Computed values

DFT-PBEsol run on cubic WFe (Pm-3m) finished: cell volume V = 26.37 Å³, number of atoms in the cell = 2
DFT-PBEsol run on tetragonal Hf₄CN₂ (I4/mmm) finished: cell volume (Z = 2) = 187.2 Å³, volume per atom = 13.37 Å³
DFT (r2SCAN) run on CuAl2-type CuIn₂ (I4/mcm) finished: cell volume V = 235.1 Å³, number of formula units Z = 4
r2SCAN+rVV10 run on monoclinic AuLi₃Na₂O₄ (C2/m) finished: volume of the unit cell = 232.6 Å³, number of formula units Z = 2
PET-OMAD-S+D3(BJ) (machine-learned potential) run on monoclinic Bi₂AsSe₂ (C2/m) finished: cell volume = 499.9 Å³, number of formula units Z = 4
DFT-PBEsol run on monoclinic Ti₆ZrN₇ (C2/m) finished: cell volume V = 271.3 Å³, number of atoms in the cell = 28, volume per atom = 9.690 Å³
DFT (r2SCAN) run on tetragonal AlTi₂B₂ (P4/mbm) finished: cell volume V = 111.4 Å³, number of formula units Z = 2
r2SCAN+rVV10 run on monoclinic InNi₄Sb (C2/m) finished: cell volume V = 161.5 Å³, number of atoms in the cell = 12, volume per atom = 13.46 Å³